Calculated properties

- MgNiZn2 [I4/mmm]: r²SCAN mean interband ε2 from 800 to 2500 nm 21
- Rh3Ca2P3 [Pmmn]: r²SCAN mean interband ε2 from 800 to 2500 nm 29
- GaRu3Ti4 [P4/mmm]: r²SCAN mean interband ε2 from 800 to 2500 nm 32
- Ga3Ir4TaY2 [P-4m2]: r²SCAN mean interband ε2 from 800 to 2500 nm 32
- CoMoY2Si2C [Cm]: r²SCAN mean interband ε2 from 800 to 2500 nm 27
- VMnS4 [P2/m]: r2SCAN+rVV10 mean interband ε2 from 800 to 2500 nm 14
- Au4SrSb [F-43m]: r²SCAN mean interband ε2 from 800 to 2500 nm 22
- AmCuOSe [P4/nmm]: r²SCAN mean interband ε2 from 800 to 2500 nm 5.3